Simulation summary

With DFT (PBEsol), we obtain for V2TaNbO8 in Pmm2, no. 25 (remark: another spin order may be lower) a total spin moment per formula unit of 3.93 μB.
With r2SCAN meta-GGA, we obtain for SrMg2Al2N4 in P4/m a net magnetic moment of 0.00 μB/formula unit.